- orthorhombic Ir2RhZr3 in Immm: DFT (r2SCAN) abs. cross section per particle volume (small sphere in water, 400–700 nm) 12 μm²/μm³, abs. cross section per particle volume (small sphere in water, 700–1350 nm) 4.3 μm²/μm³